Calculated properties

formula & space group & theory & result \\
\hline
MgPSeS$_{2}$ & C2/m & r2SCAN+rVV10 & average net Bader charge per Mg atom 1.69 e; average net Bader charge per P atom 0.98 e; average net Bader charge per Se atom -0.69 e; average net Bader charge per S atom -0.99 e \\
vacancy-ordered double perovskite cesium hexaiodoplatinate & - & r2SCAN+rVV10 & average net Bader charge per Cs atom 0.82 e; average net Bader charge per Pt atom 0.15 e; average net Bader charge per I atom -0.30 e \\
rubidium lithium beryllium chloride RbLiBeCl$_{4}$ & P2$_{1}$/m & r²SCAN & average net Bader charge per Rb atom 0.89 e; average net Bader charge per Li atom 0.92 e; average net Bader charge per Be atom 1.72 e; average net Bader charge per Cl atom -0.88 e \\
Fr₂AgInCl₆ & Fm3̄m & r2SCAN+rVV10 & average net Bader charge per Fr atom 0.89 e; average net Bader charge per Ag atom 0.67 e; average net Bader charge per In atom 1.72 e; average net Bader charge per Cl atom -0.69 e \\
Ti6Rh5Cu & Immm & r²SCAN & average net Bader charge per Ti atom 1.40 e; average net Bader charge per Rh atom -1.52 e; average net Bader charge per Cu atom -0.78 e \\
BaMgBe₂(BO₃)₂F₂ & P3̄c1, No. 165 & r²SCAN & average net Bader charge per Ba atom 1.71 e; average net Bader charge per Mg atom 1.77 e; average net Bader charge per Be atom 1.76 e; average net Bader charge per B atom 2.42 e; average net Bader charge per O atom -1.68 e; average net Bader charge per F atom -0.89 e \\
Sc-Cu-Ag-Ga compound ScCu$_{2}$AgGa$_{2}$ & P-3m1 & r²SCAN & average net Bader charge per Sc atom 1.55 e; average net Bader charge per Cu atom -0.43 e; average net Bader charge per Ag atom -0.32 e; average net Bader charge per Ga atom -0.19 e \\
Ir-Pt-Zn compound IrPt$_{3}$Zn$_{4}$ & P4/mmm & r²SCAN & average net Bader charge per Ir atom -0.65 e; average net Bader charge per Pt atom -0.65 e; average net Bader charge per Zn atom 0.65 e \\
potassium iron fluoride K$_{2}$FeF$_{5}$ & C2/m & r2SCAN+U & average net Bader charge per K atom 0.90 e; average net Bader charge per Fe atom 2.12 e; average net Bader charge per F atom -0.78 e \\
SrRh$_{2}$GeAs & I4mm & r²SCAN & average net Bader charge per Sr atom 1.41 e; average net Bader charge per Rh atom -0.47 e; average net Bader charge per Ge atom -0.02 e; average net Bader charge per As atom -0.46 e \\
La-Mg-Pt-Au compound La$_{3}$Mg$_{3}$PtAu$_{2}$ & P-62m & r²SCAN & average net Bader charge per La atom 1.38 e; average net Bader charge per Mg atom 1.31 e; average net Bader charge per Pt atom -3.47 e; average net Bader charge per Au atom -2.30 e \\
Ba-Ca-Zn compound BaCa$_{3}$Zn$_{4}$ & P4/mmm & r²SCAN & average net Bader charge per Ba atom 0.98 e; average net Bader charge per Ca atom 1.29 e; average net Bader charge per Zn atom -1.21 e \\